{"formula": "indium(I) bromide", "sg": "Cmcm", "xc": "PBE0", "ε_∞": 5.98, "experiment": "electronic permittivity 6.5"}
{"formula": "ScZrTe3", "sg": "Imm2", "case": "start: r²SCAN", "xc": "G₀W₀@r2SCAN", "hot-electron lifetime at 2 eV (G0W0) [fs]": 2.2, "inelastic mean free path (IMFP) of 2 eV electrons from G₀W₀ [nm]": 0.5, "G0W0 hole lifetime at 2 eV [fs]": 10.8, "inelastic scattering length of holes at 2 eV in the G0W0 approximation [nm]": 3.6, "inelastic mean free path (IMFP) of 5 eV electrons from G₀W₀ [nm]": 1.0}
{"formula": "KNO3(11-20) with a PtS(112) overlayer", "xc": "r2SCAN+rVV10 with HSE06 band edges", "valence band lineup (film measured from the substrate) [eV]": 3.43, "conduction band lineup (film measured from the substrate) [eV]": -0.0533}
{"formula": "amorphous 45In2O3-47.3SnO2-7.6Al2O3 (mol%)", "xc": "r2SCAN+rVV10", "remark": "a learned potential made the glass", "ρ [g/cc]": 6.428, "Young's modulus [GPa]": 112.849, "avg. CN of cations": 5.562, "mean bond length [Å]": 2.098, "energy of formation ΔE_f [eV per atom]": -1.903}